Simulation summary

Ge2Bi2Te5 in Cm | PET-OMat-S (machine-learned potential) | unit cell volume (Z = 2) 615.0 Å³
MgCa2O2I2 in C2/m | PBEsol+D3(BJ) | unit cell volume 293.0 Å³ | number of formula units Z 2 | volume per atom 20.93 Å³
Mo2VHfN2 in Amm2 | HISS | unit cell volume 147.3 Å³ | number of formula units Z 2 | volume per atom 12.27 Å³
ZrSi2O6 in C2 | GGA-PBE | unit cell volume 294.3 Å³ | number of atoms in the cell 18
RhNi5Cu2Al8 in Cmmm | PET-OMat-S (machine-learned potential) | unit cell volume 400.4 Å³ | number of atoms in the cell 32
TlHBr2 in I4/mcm | r2SCAN meta-GGA | unit cell volume 448.3 Å³ | number of atoms in the cell 16 | volume per atom 28.02 Å³
NiPd2Si6 in P-3m1 | GGA-PBEsol | unit cell volume (Z = 1) 134.3 Å³
Ru2RhAl4 in R-3m | HSE06 hybrid DFT | unit cell volume (hexagonal axes, Z = 3) 304.4 Å³ | volume per atom 14.49 Å³
ScLu3S2Br4 in P3m1 | r2SCAN+rVV10 | unit cell volume (Z = 1) 238.8 Å³
Zr2CaBaO6 in P4/mmm | GGA-PBEsol | unit cell volume 142.4 Å³ | number of atoms in the cell 10
PtCs2F4BrCl in I4mm | PET-MAD-S 1.6+D3(BJ) (machine-learned potential) | unit cell volume 407.5 Å³ | number of formula units Z 2
Pb2YNbO6 in C2/m | HSE06 hybrid DFT | unit cell volume 285.8 Å³ | number of formula units Z 2
SnSiO4 in Pmmm | revTPSS | unit cell volume 123.8 Å³ | number of formula units Z 2
CuRh2Hf3 in P4/mmm | r2SCAN meta-GGA | unit cell volume (6 atoms) 102.2 Å³ | volume per atom 17.04 Å³
InAl3P4 in P3m1 | rev-vdW-DF2 | unit cell volume 175.3 Å³ | number of atoms in the cell 8 | volume per atom 21.91 Å³
FeNi4Zn2Sn in P4/mmm | DFT-LDA (remark: not the ground state) | unit cell volume 94.77 Å³ | number of formula units Z 1 | volume per atom 11.85 Å³
MnKCsF6 in Cmcm | PBE+U | unit cell volume (36 atoms) 641.5 Å³ | volume per atom 17.82 Å³
Cd2MgCaBa2Sb2As2 in Cm | GGA-PBEsol | unit cell volume (20 atoms) 575.1 Å³
Al5NiCo in Cm | r2SCAN meta-GGA | unit cell volume (14 atoms) 189.7 Å³
TlLiGe in P63mc | GGA-PBEsol | unit cell volume 129.5 Å³ | number of formula units Z 2
LaZrSbO6 in P312 | DFT-LDA | unit cell volume (9 atoms) 126.6 Å³ | volume per atom 14.06 Å³
Al3Au2Y in P6/mmm | PET-OMAD-S (machine-learned potential) | unit cell volume (Z = 1) 109.3 Å³ | volume per atom 18.22 Å³
NbHfSi2 in P21/c | r2SCAN meta-GGA | unit cell volume (80 atoms) 1303 Å³
Lu2Pt2Ga in C2/m | MACE-MPA-0 (machine-learned potential) | unit cell volume 199.2 Å³ | number of atoms in the cell 10
CaPdSn in F-43m | r2SCAN meta-GGA | unit cell volume 295.1 Å³ | number of formula units Z 4
GaSc4PS2 in P2/m | GGA-PBEsol | unit cell volume (8 atoms) 144.6 Å³
kyawthuite (BiSbO4) in C2/c | HSE06+D3 | unit cell volume (24 atoms) 303.4 Å³
EuLi2SiO4 in I-42m | r2SCAN meta-GGA | unit cell volume (Z = 2) 176.8 Å³
ZnIrRhNb in F-43m | r2SCAN meta-GGA | unit cell volume (16 atoms) 237.8 Å³
Ti3TaSi4 in Pmmm | DFT-LDA | unit cell volume (Z = 1) 113.5 Å³
VTaNb in I4mm | r2SCAN meta-GGA | unit cell volume 98.86 Å³ | number of formula units Z 2
Bi4Mg4Rb3K in I4mm | r2SCAN meta-GGA | unit cell volume 851.4 Å³ | number of formula units Z 2